When Ga4Cu2Y3 (space group C2/m, No. 12) is calculated with r²SCAN, the volume-normalised absorption cross-section of a small spherical particle in water over 400–700 nm is 20 μm²/μm³ and the volume-normalised absorption cross-section of a small spherical particle in water over 700–1350 nm is 5.4 μm²/μm³. We ran r²SCAN on Sn4In4Sr3 (space group Immm, No. 71) and found that its volume-normalised absorption cross-section of a small spherical particle in water over 400–700 nm is 13 μm²/μm³ and its volume-normalised absorption cross-section of a small spherical particle in water over 700–1350 nm is 4.5 μm²/μm³. When HfV5Mo6 (space group Immm) is calculated with r²SCAN, the volume-normalised absorption cross-section of a small spherical particle in water over 400–700 nm is 10 μm²/μm³ and the volume-normalised absorption cross-section of a small spherical particle in water over 700–1350 nm is 4.1 μm²/μm³. We ran r²SCAN on Sn4Ni4Ca3 (space group I-43m, No. 217) and found that its volume-normalised absorption cross-section of a small spherical particle in water over 400–700 nm is 17 μm²/μm³ and its volume-normalised absorption cross-section of a small spherical particle in water over 700–1350 nm is 5.3 μm²/μm³. When Au2PtIrLa4 (space group P2/m, No. 10) is calculated with r²SCAN, the volume-normalised absorption cross-section of a small spherical particle in water over 400–700 nm is 23 μm²/μm³ and the volume-normalised absorption cross-section of a small spherical particle in water over 700–1350 nm is 4.1 μm²/μm³. When GaCo3Mo2 (space group P63/mmc, No. 194) is calculated with r²SCAN, the volume-normalised absorption cross-section of a small spherical particle in water over 400–700 nm is 10 μm²/μm³ and the volume-normalised absorption cross-section of a small spherical particle in water over 700–1350 nm is 3.7 μm²/μm³. We ran r²SCAN on Mo3Ti3Sb2 (space group R32, No. 155) and found that its volume-normalised absorption cross-section of a small spherical particle in water over 400–700 nm is 9.7 μm²/μm³ and its volume-normalised absorption cross-section of a small spherical particle in water over 700–1350 nm is 3.2 μm²/μm³. When SnInRu2 (space group Fm-3m, No. 225) is calculated with r²SCAN, the volume-normalised absorption cross-section of a small spherical particle in water over 400–700 nm is 15 μm²/μm³ and the volume-normalised absorption cross-section of a small spherical particle in water over 700–1350 nm is 9.8 μm²/μm³. We ran r²SCAN on Co2HfIn (space group P4/mmm) and found that its volume-normalised absorption cross-section of a small spherical particle in water over 400–700 nm is 11 μm²/μm³ and its volume-normalised absorption cross-section of a small spherical particle in water over 700–1350 nm is 4.5 μm²/μm³. We ran r²SCAN on Ga3CuPd4Ba2 (space group P-4m2, No. 115) and found that its volume-normalised absorption cross-section of a small spherical particle in water over 400–700 nm is 27 μm²/μm³ and its volume-normalised absorption cross-section of a small spherical particle in water over 700–1350 nm is 6.0 μm²/μm³. When In3PdY3Si2 (space group P-62m, No. 189) is calculated with r²SCAN, the volume-normalised absorption cross-section of a small spherical particle in water over 400–700 nm is 11 μm²/μm³ and the volume-normalised absorption cross-section of a small spherical particle in water over 700–1350 nm is 4.6 μm²/μm³. We ran r²SCAN on MoRh4Ir (space group Cmmm) and found that its volume-normalised absorption cross-section of a small spherical particle in water over 400–700 nm is 6.4 μm²/μm³ and its volume-normalised absorption cross-section of a small spherical particle in water over 700–1350 nm is 1.8 μm²/μm³.